orthorhombic Ga2SrTe4 [Cccm, No. 66], at a temperature of 300 K; r²SCAN+rVV10; lattice thermal conductivity (k_L) 1.9 W/m-K; isotopically pure lattice thermal conductivity 1.9 W/m-K; phonon thermal conductivity for a grain size of 100 nm 1.3 W/m-K; lattice thermal diffusivity α_L 1.5 mm²/s; C_V 1.22 MJ/(m³ K); heat-capacity-weighted anharmonic linewidth-to-frequency ratio in percent 1.4
tetragonal Co2Si2Zr [I4/mmm, No. 139], Mo_Co, 1/10 substitution; HSE06; electronic density of states near the Fermi level (within about 0.4 eV) 0.361 states/eV per atom
orthorhombic CoNiPd4 [Cmmm, No. 65]; r²SCAN with spin–orbit coupling; μ_orb of Co (spins ∥ b) 0.086 μB; μ_orb of Ni (spins ∥ b) 0.073 μB; m_orb(Co) for M ∥ a 0.084 μB; m_orb(Ni) for M ∥ a 0.077 μB
hexagonal Ta2GaC(0001) deposited on rhombohedral CuInO2(11-20); r²SCAN+rVV10 (remark: this method failed a lab check: work of separation); work of separation 3.48 J m⁻²